We ran hybrid DFT (HSE06) on Co3Fe2Si (P-3m1) and found that its net spin moment is 1.83 μ_B/atom. When MoWSn2S8 (P3m1) (-1% uniaxial strain along [1-100]) is calculated with r2SCAN+D3(BJ) (remark: doubtful: the cells may differ in a second way, such as a distortion that only some of them made, so their differences needn't come from the stated change), the atomic volume is 20.1 Å^3/atom. When KMgH3 (Pm-3m) (at 600 K) is calculated with DFT (r2SCAN), the frequency ω at which the normalized cumulative κL of 100 nm grains reaches 50% is 118 cm-1 and the frequency ω at which the normalized cumulative κL of 100 nm grains reaches 90% is 595 cm-1. When Al8Cr4Sc (I4/mmm) is calculated with DFT (r2SCAN), the maximum spin moment within an atomic sphere is 2.80 μB and the energy of the lowest competing magnetic order relative to the lowest altermagnetic order is -197 meV per magnetic atom.